Q: What does DFT-PBEsol give for ZrAgSi (space group P-6m2)?
A: The stiffness matrix element C13 is 106.2 GPa, the stiffness matrix element C33 is 159.7 GPa, the stiffness matrix element C44 is 87.68 GPa, the orientationally averaged unscreened plasma frequency is 2.506 eV, the bare in-plane plasma frequency ω$_p$,ab is 2.228 eV and the c-axis Drude plasma frequency is 2.986 eV.

Q: What does DFT-PBEsol give for GaAl$_2$BN$_4$ (space group I-42m)?
A: The stiffness matrix element C13 is 171.3 GPa, the stiffness matrix element C33 is 347.1 GPa, the stiffness matrix element C44 is 202.8 GPa, the ν$_{VRH}$ is 0.237, the Vickers hardness H$_V$ from an empirical formula is 22.24 GPa and the longitudinal wave velocity of the polycrystalline aggregate is 10.05 km/s.